NiRh [I41/amd], interstitial H; r²SCAN; binding energy of one added H atom -0.10 eV; volume that one added H atom takes up 2.6 Å³; change of the cell's net moment with one H atom added 0.30 μB; net moment lost on adding one H atom -0.30 μB